DFT results

## IrAs3 (Im-3), at 600 K
DFT (r2SCAN) results
lattice contribution to thermal conductivity in the isotopically pure limit: 12 W/(m K)
constant-volume heat capacity: 2.10 MJ/(m³ K)
specific-heat-weighted anharmonic phonon linewidth in percent of frequency: 0.49
cubic anharmonic force as a percentage of the harmonic force at classical thermal displacements: 16